| compound | space group | method | remark | result |
|---|---|---|---|---|
| VFeCoPt | Pmmm | r²SCAN | - | 44 component of the elastic stiffness tensor in Voigt notation 163 GPa; 55 component of the elastic stiffness tensor in Voigt notation 164 GPa; 66 component of the elastic stiffness tensor in Voigt notation 147 GPa |
| CoFeP4 | P2/m | r²SCAN | - | 46 component of the elastic stiffness tensor in Voigt notation -0.6 GPa |
| SnCa5Se6 | C2/m | r²SCAN+rVV10 | - | 46 component of the elastic stiffness tensor in Voigt notation 13.1 GPa |
| In2Cu5S7 | C2 | r²SCAN | - | 46 component of the elastic stiffness tensor in Voigt notation -1.2 GPa |
| PtPd3Ba4 | Pmm2 | r²SCAN | - | 11 component of the elastic stiffness tensor in Voigt notation 58.1 GPa; 12 component of the elastic stiffness tensor in Voigt notation 26.7 GPa; 13 component of the elastic stiffness tensor in Voigt notation 26.1 GPa; 22 component of the elastic stiffness tensor in Voigt notation 54.8 GPa; 23 component of the elastic stiffness tensor in Voigt notation 30.8 GPa; 33 component of the elastic stiffness tensor in Voigt notation 49.0 GPa |
| Cr3CoRh4 | I4/mmm | r²SCAN | - | 11 component of the elastic stiffness tensor in Voigt notation 294 GPa; 12 component of the elastic stiffness tensor in Voigt notation 134 GPa; 13 component of the elastic stiffness tensor in Voigt notation 149 GPa; 33 component of the elastic stiffness tensor in Voigt notation 299 GPa; 44 component of the elastic stiffness tensor in Voigt notation 158 GPa; 66 component of the elastic stiffness tensor in Voigt notation 159 GPa |
| ordered In0.5Ga0.5N | I-42d | r²SCAN | - | 11 component of the elastic stiffness tensor in Voigt notation 231 GPa; 12 component of the elastic stiffness tensor in Voigt notation 136 GPa; 13 component of the elastic stiffness tensor in Voigt notation 137 GPa; 33 component of the elastic stiffness tensor in Voigt notation 215 GPa; 44 component of the elastic stiffness tensor in Voigt notation 117 GPa; 66 component of the elastic stiffness tensor in Voigt notation 113 GPa |
| C11H12ClN3S2 | P-1 | r²SCAN+rVV10 | - | 45 component of the elastic stiffness tensor in Voigt notation 0.6 GPa; 46 component of the elastic stiffness tensor in Voigt notation -1.2 GPa; 56 component of the elastic stiffness tensor in Voigt notation -0.3 GPa |
| SnNi6Cr | P4/mmm | r²SCAN | - | 11 component of the elastic stiffness tensor in Voigt notation 266 GPa; 12 component of the elastic stiffness tensor in Voigt notation 153 GPa; 13 component of the elastic stiffness tensor in Voigt notation 155 GPa; 33 component of the elastic stiffness tensor in Voigt notation 257 GPa; 44 component of the elastic stiffness tensor in Voigt notation 117 GPa; 66 component of the elastic stiffness tensor in Voigt notation 123 GPa |
| PdRuNiTa | Pmmm | r²SCAN | - | 44 component of the elastic stiffness tensor in Voigt notation 164 GPa; 55 component of the elastic stiffness tensor in Voigt notation 149 GPa; 66 component of the elastic stiffness tensor in Voigt notation 169 GPa |
| In2Nb5 | C2/m | r²SCAN | - | 44 component of the elastic stiffness tensor in Voigt notation 84.8 GPa; 55 component of the elastic stiffness tensor in Voigt notation 53.9 GPa; 66 component of the elastic stiffness tensor in Voigt notation 79.8 GPa; 15 component of the elastic stiffness tensor in Voigt notation 5.8 GPa; 25 component of the elastic stiffness tensor in Voigt notation 8.5 GPa; 35 component of the elastic stiffness tensor in Voigt notation -7.1 GPa |
| La5Sb4Te | Immm | r²SCAN+rVV10 | - | 11 component of the elastic stiffness tensor in Voigt notation 101 GPa; 12 component of the elastic stiffness tensor in Voigt notation 15.4 GPa; 13 component of the elastic stiffness tensor in Voigt notation 58.5 GPa; 22 component of the elastic stiffness tensor in Voigt notation 145 GPa; 23 component of the elastic stiffness tensor in Voigt notation 15.4 GPa; 33 component of the elastic stiffness tensor in Voigt notation 99.3 GPa |
| Ni4Ti3P4 | Pm | r²SCAN | - | 11 component of the elastic stiffness tensor in Voigt notation 273 GPa; 12 component of the elastic stiffness tensor in Voigt notation 116 GPa; 13 component of the elastic stiffness tensor in Voigt notation 112 GPa; 22 component of the elastic stiffness tensor in Voigt notation 292 GPa; 23 component of the elastic stiffness tensor in Voigt notation 125 GPa; 33 component of the elastic stiffness tensor in Voigt notation 337 GPa |
| Sn5Mg2 | P4/mbm | r²SCAN | - | 11 component of the elastic stiffness tensor in Voigt notation 62.7 GPa; 12 component of the elastic stiffness tensor in Voigt notation 62.3 GPa; 13 component of the elastic stiffness tensor in Voigt notation 26.5 GPa; 33 component of the elastic stiffness tensor in Voigt notation 90.7 GPa; 44 component of the elastic stiffness tensor in Voigt notation 13.9 GPa; 66 component of the elastic stiffness tensor in Voigt notation 6.2 GPa |
| PtRu2Sc3 | P-3m1 | r²SCAN | - | 11 component of the elastic stiffness tensor in Voigt notation 249 GPa; 12 component of the elastic stiffness tensor in Voigt notation 107 GPa; 13 component of the elastic stiffness tensor in Voigt notation 113 GPa; 33 component of the elastic stiffness tensor in Voigt notation 245 GPa; 44 component of the elastic stiffness tensor in Voigt notation 79.6 GPa; 14 component of the elastic stiffness tensor in Voigt notation 10.1 GPa |
| Mn8NbSc3 | P1 | r²SCAN | - | 11 component of the elastic stiffness tensor in Voigt notation 146 GPa; 12 component of the elastic stiffness tensor in Voigt notation 32.7 GPa; 13 component of the elastic stiffness tensor in Voigt notation 24.7 GPa; 22 component of the elastic stiffness tensor in Voigt notation 153 GPa; 23 component of the elastic stiffness tensor in Voigt notation 22.4 GPa; 33 component of the elastic stiffness tensor in Voigt notation 155 GPa |
| ZnAuMg6 | I4/mmm | r²SCAN | - | 11 component of the elastic stiffness tensor in Voigt notation 99.3 GPa; 12 component of the elastic stiffness tensor in Voigt notation 14.9 GPa; 13 component of the elastic stiffness tensor in Voigt notation 47.7 GPa; 33 component of the elastic stiffness tensor in Voigt notation 39.3 GPa; 44 component of the elastic stiffness tensor in Voigt notation 41.8 GPa; 66 component of the elastic stiffness tensor in Voigt notation 13.4 GPa |
| sodium hexatitanate | C2/m | r²SCAN | - | 44 component of the elastic stiffness tensor in Voigt notation 59.9 GPa; 55 component of the elastic stiffness tensor in Voigt notation 35.1 GPa; 66 component of the elastic stiffness tensor in Voigt notation 9.8 GPa; 15 component of the elastic stiffness tensor in Voigt notation 6.3 GPa; 25 component of the elastic stiffness tensor in Voigt notation -1.0 GPa; 35 component of the elastic stiffness tensor in Voigt notation 19.9 GPa |
| Au2AlSn | P21/m | r²SCAN | - | 46 component of the elastic stiffness tensor in Voigt notation -0.7 GPa |
| Sr2GeSe4 | Ama2 | r²SCAN+rVV10 | - | 11 component of the elastic stiffness tensor in Voigt notation 54.7 GPa; 12 component of the elastic stiffness tensor in Voigt notation 18.1 GPa; 13 component of the elastic stiffness tensor in Voigt notation 30.9 GPa; 22 component of the elastic stiffness tensor in Voigt notation 49.6 GPa; 23 component of the elastic stiffness tensor in Voigt notation 19.0 GPa; 33 component of the elastic stiffness tensor in Voigt notation 72.6 GPa |
| vanadium tetrafluoride | Cmmm | r²SCAN+U+rVV10 | - | 44 component of the elastic stiffness tensor in Voigt notation 16.4 GPa; 55 component of the elastic stiffness tensor in Voigt notation 11.1 GPa; 66 component of the elastic stiffness tensor in Voigt notation 14.0 GPa |
| BiRh8Y3 | R3m | r²SCAN | - | 11 component of the elastic stiffness tensor in Voigt notation 238 GPa; 12 component of the elastic stiffness tensor in Voigt notation 126 GPa; 13 component of the elastic stiffness tensor in Voigt notation 119 GPa; 33 component of the elastic stiffness tensor in Voigt notation 262 GPa; 44 component of the elastic stiffness tensor in Voigt notation 46.5 GPa; 14 component of the elastic stiffness tensor in Voigt notation -0.5 GPa |
| Ag3MgSr2 | Cm | r²SCAN | - | 11 component of the elastic stiffness tensor in Voigt notation 59.5 GPa; 12 component of the elastic stiffness tensor in Voigt notation 29.6 GPa; 13 component of the elastic stiffness tensor in Voigt notation 25.4 GPa; 22 component of the elastic stiffness tensor in Voigt notation 64.2 GPa; 23 component of the elastic stiffness tensor in Voigt notation 35.7 GPa; 33 component of the elastic stiffness tensor in Voigt notation 52.5 GPa |
| BiAg2F6 | C2/m | r²SCAN | elastically unstable | 11 component of the elastic stiffness tensor in Voigt notation 114 GPa; 12 component of the elastic stiffness tensor in Voigt notation 37.7 GPa; 13 component of the elastic stiffness tensor in Voigt notation 60.1 GPa; 22 component of the elastic stiffness tensor in Voigt notation 75.4 GPa; 23 component of the elastic stiffness tensor in Voigt notation 40.9 GPa; 33 component of the elastic stiffness tensor in Voigt notation 98.0 GPa |
| yttrium pyrogermanate | C2/m | r²SCAN | - | 11 component of the elastic stiffness tensor in Voigt notation 256 GPa; 12 component of the elastic stiffness tensor in Voigt notation 93.8 GPa; 13 component of the elastic stiffness tensor in Voigt notation 106 GPa; 22 component of the elastic stiffness tensor in Voigt notation 168 GPa; 23 component of the elastic stiffness tensor in Voigt notation 110 GPa; 33 component of the elastic stiffness tensor in Voigt notation 187 GPa |
| Pd2NbIn | P4/mmm | r²SCAN | - | 11 component of the elastic stiffness tensor in Voigt notation 227 GPa; 12 component of the elastic stiffness tensor in Voigt notation 123 GPa; 13 component of the elastic stiffness tensor in Voigt notation 142 GPa; 33 component of the elastic stiffness tensor in Voigt notation 213 GPa; 44 component of the elastic stiffness tensor in Voigt notation 85.4 GPa; 66 component of the elastic stiffness tensor in Voigt notation 46.6 GPa |
| Sn3Ni2La3 | Cmcm | r²SCAN | - | 44 component of the elastic stiffness tensor in Voigt notation 25.8 GPa; 55 component of the elastic stiffness tensor in Voigt notation 45.5 GPa; 66 component of the elastic stiffness tensor in Voigt notation 35.2 GPa |
| SnIn7Mg4 | P-1 | r²SCAN | - | 24 component of the elastic stiffness tensor in Voigt notation -1.0 GPa; 25 component of the elastic stiffness tensor in Voigt notation 0.7 GPa; 26 component of the elastic stiffness tensor in Voigt notation -0.3 GPa; 34 component of the elastic stiffness tensor in Voigt notation 0.0 GPa; 35 component of the elastic stiffness tensor in Voigt notation -0.1 GPa; 36 component of the elastic stiffness tensor in Voigt notation 0.1 GPa |
| Ca2Mg(PO4)2·2H2O | P-1 | r²SCAN | - | 45 component of the elastic stiffness tensor in Voigt notation 1.3 GPa; 46 component of the elastic stiffness tensor in Voigt notation -0.7 GPa; 56 component of the elastic stiffness tensor in Voigt notation 3.8 GPa |
| AgRu3Sc4 | R-3m | r²SCAN | - | 11 component of the elastic stiffness tensor in Voigt notation 209 GPa; 12 component of the elastic stiffness tensor in Voigt notation 96.2 GPa; 13 component of the elastic stiffness tensor in Voigt notation 100 GPa; 33 component of the elastic stiffness tensor in Voigt notation 207 GPa; 44 component of the elastic stiffness tensor in Voigt notation 63.2 GPa; 14 component of the elastic stiffness tensor in Voigt notation 9.9 GPa |
| AgCu4Nd | F-43m | r²SCAN | - | 11 component of the elastic stiffness tensor in Voigt notation 165 GPa; 12 component of the elastic stiffness tensor in Voigt notation 85.2 GPa; 44 component of the elastic stiffness tensor in Voigt notation 34.1 GPa |
| PaNi2Rb3O6 | C2/m | r²SCAN+U | - | 11 component of the elastic stiffness tensor in Voigt notation 163 GPa; 12 component of the elastic stiffness tensor in Voigt notation 74.5 GPa; 13 component of the elastic stiffness tensor in Voigt notation 47.6 GPa; 22 component of the elastic stiffness tensor in Voigt notation 154 GPa; 23 component of the elastic stiffness tensor in Voigt notation 48.8 GPa; 33 component of the elastic stiffness tensor in Voigt notation 193 GPa |